Computed values

CaLaPtSi3 (Fmmm) | DFT-r2SCAN | electric field gradient (EFG) Vzz at calcium nuclei: -1.01 ×10²¹ V/m² | ηQ(Ca): 0.64 | Ca quadrupolar coupling magnitude: 0.999 MHz | highest nuclear quadrupole resonance frequency of calcium: 0.205 MHz | electric field gradient (EFG) Vzz at lanthanum nuclei: -2.17 ×10²¹ V/m²
CaFe2O4-type Y2SrO4 | phonons at Γ and the response to a field (r2SCAN) | static dielectric constant εs (AMSET input): 18.7 | effective polar optical phonon energy ħω_po: 62 meV
CeK2S3 (C2/m) | r2SCAN+rVV10 | hull distance: 0.0 meV per atom | cohesive energy: 4.42 eV per atom | crystallographic density Dx: 3.15 g/cm³
MoLiK2Cl6 (R-3m) | r2SCAN+U+rVV10 | minimum molybdenum–chlorine bond distance d_min: 2.45 Å | minimum lithium–chlorine bond distance d_min: 2.46 Å | minimum potassium–chlorine bond distance d_min: 3.48 Å
RuCuAl4 (P3m1) | DFT-PBEsol | basal-plane resistivity scaling figure of merit (ρ0λ): 8.493 10⁻¹⁶ Ω m² | out-of-plane (c-axis) ρλ product: 12.67 10⁻¹⁶ Ω m² | Poisson's ratio from the Hill-averaged bulk and shear moduli: 0.266 | polycrystalline P-wave velocity: 6.256 km/s | polycrystalline shear wave velocity: 3.534 km/s | Debye temperature from elastic constants: 478.4 K
Cr2Ti2HfN5 (R3m), +2.4% (0001) biaxial strain, out-of-plane dimension fixed | DFT-PBEsol | net magnetization: 0.50 Bohr magnetons per atom
C12H12BrIO2 (P-1) | r2SCAN+rVV10 | hull distance: 215 meV per atom | cohesive energy: 4.74 eV per atom | crystallographic density Dx: 2.06 g/cm³ | formation enthalpy with spin-orbit coupling: -0.131 eV per atom
Ba4AgI2Br (P2/m) | r2SCAN+rVV10 | heat of formation: -1.31 eV per atom
Sn5Mn3Cl16 (P1) | r2SCAN+U+rVV10 | hull distance: 65 meV per atom | crystallographic density Dx: 3.21 g/cm³ | formation enthalpy with spin-orbit coupling: -1.257 eV per atom
AlZnPt2Sr (I-4m2) | DFT-PBEsol | basal-plane resistivity scaling figure of merit (ρ0λ): 11.90 10⁻¹⁶ Ω m² | out-of-plane (c-axis) ρλ product: 14.33 10⁻¹⁶ Ω m² | Poisson's ratio from the Hill-averaged bulk and shear moduli: 0.384 | polycrystalline P-wave velocity: 3.736 km/s | polycrystalline shear wave velocity: 1.621 km/s | Debye temperature from elastic constants: 203.1 K
Sn2Cu2Ba (P4/nmm) | DFT-r2SCAN | R(450 nm): 42 % | R(550 nm): 40 % | R(633 nm): 55 % | R(650 nm): 57 %
DyLi3Sb2 (P-3m1), free holes | DFT-HSE06 | Seebeck coefficient α for a doping density of 1e+18/cm³ at 600 K: 6 μV K⁻¹ | Seebeck coefficient α for a doping density of 1e+19/cm³ at 600 K: 101 μV K⁻¹ | Seebeck coefficient α for a doping density of 1e+20/cm³ at 600 K: 93 μV K⁻¹
Fe2AlSi (P4/mmm) | DFT-r2SCAN | μ_0M_s: 0.11 T | Fermi-level spin polarization: -58 %
LaCaSrSbO6 (Pc), at a temperature of 300 K | DFT-r2SCAN | cubic anharmonic force as a percentage of the harmonic force at classical thermal displacements: 15 | 100 × τ_4ph⁻¹/τ_total⁻¹ for heat-carrying modes: 10 | wave-like tunneling share of κL in percent: 11
MgAl2O4 (Cmcm), Mg on Al's site | r2SCAN with HSE06 band edges (remark: further charges may be stable) | acceptor ionization energy (0/-1): 1.47 eV | charge-state transition level (0/-1) under the CBM: 5.65 eV
Zn2Ni3CoSc6 (I4mm) | TM | electronic density of states near the Fermi level (within about 0.4 eV): 0.686 states/eV per atom